We ran r2SCAN with HSE06 band edges on Ge on Zr's site in K2ZrGe2O7 (space group C2/c) (remark: further charges may be stable) and found that its zero-phonon energy for electron capture at a centre of charge +1 is 4.44 eV, its relaxation energy for electron capture in charge state +1 is 1.67 eV, its average phonon energy ⟨ħω⟩ for electron trapping at a defect of charge +1 is 48 meV, its lower limit of the Huang-Rhys parameter for electron capture at q = +1 is 34.9, its classical electron capture barrier for charge state +1 is 1.16 eV and its luminescence band maximum for radiative capture of an electron by the defect with charge +1 is 2.78 eV. We ran r²SCAN on ScInSn2 (space group P4/mmm, no. 123) and found that its DOS(EF) (with SOC) is 0.53 per eV per atom. When LiCr2F6 (space group Pc, no. 7) is calculated with HSE06, the calculated smallest direct gap is 2.63 eV. When 2H-MoTe2 (space group P63/mmc, no. 194) is calculated with HSE06+SOC, the intrinsic Seebeck coefficient at 600 K with DOS scattering is -309 μV K⁻¹ and the intrinsic Seebeck coefficient at 900 K with DOS scattering is -174 μV K⁻¹.